Calculated properties

According to r²SCAN+rVV10, the cesium indium aluminum bromide CsInAl2Br8 (R-3, #148) has a ΔE_hull of 8 meV atom⁻¹, an atomization energy per atom of 3.27 eV atom⁻¹ and a calculated density of 3.74 g/cm³.
At the r²SCAN+rVV10 level, C15H12F2N4O (P-1) shows a ΔE_hull of 326 meV atom⁻¹, an atomization energy per atom of 5.07 eV atom⁻¹ and a calculated density of 1.55 g/cm³.